HSE predicts that niobium on the vanadium site in O5V2 (C2/m, #12) has a transition level above valence band (+2/0) of 0.89 eV and a transition level below conduction band (+2/0) of 2.24 eV.
r2SCAN with HSE06 band edges predicts that antisite strontium on the zinc sublattice in S3Sr2Zn (Pnma, #62) has a transition level above valence band (+1/0) of 0.33 eV and a transition level below conduction band (+1/0) of 3.05 eV.
r2SCAN+rVV10 with HSE06 band edges gives interstitial Li in rock-salt SrS (Fm-3m) a transition level above valence band (+1/0) of 3.39 eV and a transition level below conduction band (+1/0) of 0.05 eV.
r2SCAN with HSE06 band edges predicts that interstitial indium in Bi3In5S12 (C2/m, #12) (remark: further charges may be stable) has a transition level above valence band (+3/+1) of 1.17 eV and a transition level below conduction band (+3/+1) of 0.92 eV.